Crystal  Case  Functional  Remark  Result
amorphous TiO2  Cd on Ti's site  HSE06  this method missed its lab check; a learned potential made the glass; only 2 of 6 sites gave a value  standard deviation of the vertical -1 → -2 trap level above the valence band edge, taken over sites 0.09 eV
O0.4545Hf0.1818Si0.1818N0.1818 glass  Ni_Si  HSE06  this method missed its lab check in oxides; a learned potential made the glass; only 3 of 6 sites gave a value  standard deviation of the vertical 0 → -1 trap level above the valence band edge, taken over sites 0.27 eV
O0.6667Zr0.3333 glass  Sr_Zr  HSE06  this method missed its lab check; a learned potential made the glass; only 3 of 6 sites gave a value  standard deviation of the vertical -1 → -2 trap level above the valence band edge, taken over sites 0.22 eV
amorphous HfO2  interstitial Co  HSE06  this method missed its lab check; a learned potential made the glass  standard deviation of the vertical +3 → +2 trap level above the valence band edge, taken over sites 0.28 eV; standard deviation of the vertical +2 → +1 trap level above the valence band edge, taken over sites 0.35 eV; standard deviation of the vertical +1 → +2 trap level above the valence band edge, taken over sites 0.22 eV; standard deviation of the vertical 0 → +1 trap level above the valence band edge, taken over sites 0.38 eV
Al0.4286O0.4286N0.1429 glass  Vac_O  HSE06  this method missed its lab check in oxides; a learned potential made the glass  standard deviation of the vertical +1 → +2 trap level above the valence band edge, taken over sites 0.62 eV; standard deviation of the vertical +1 → 0 trap level above the valence band edge, taken over sites 0.57 eV; standard deviation of the vertical 0 → +1 trap level above the valence band edge, taken over sites 0.81 eV; standard deviation of the vertical -1 → 0 trap level above the valence band edge, taken over sites 0.27 eV; standard deviation of the vertical -2 → -1 trap level above the valence band edge, taken over sites 0.43 eV
amorphous Nb2O5  Cl on O's site  HSE06  this method missed its lab check; a learned potential made the glass  standard deviation of the vertical 0 → +1 trap level above the valence band edge, taken over sites 0.34 eV; standard deviation of the vertical -1 → 0 trap level above the valence band edge, taken over sites 0.28 eV
O0.6364Zr0.1818Al0.1818 glass  F_i  HSE06  this method missed its lab check; a learned potential made the glass  standard deviation of the vertical 0 → -1 trap level above the valence band edge, taken over sites 0.28 eV
O0.625Al0.25Hf0.125 glass  H_i  HSE06  this method missed its lab check; a learned potential made the glass; only 3 of 12 sites gave a value  standard deviation of the vertical 0 → +1 trap level above the valence band edge, taken over sites 0.14 eV